Crystal & Symmetry & Functional & Result \\
\hline
monoclinic Ca4Fe3CrO10 & P2_1/c, no. 14 & r²SCAN+U & electron mass parallel to the b-axis 11 m_e; electron effective mass along the a axis 18 m_e \\
monoclinic C2H5ClN4 & P2_1/c, no. 14 & r²SCAN+rVV10 & effective mass of electrons at an angle of 17° to the normal of the (100) plane 3.1 m_e; conduction-band effective mass at 17° from the c axis 12 m_e; electron mass parallel to the b-axis 28 m_e \\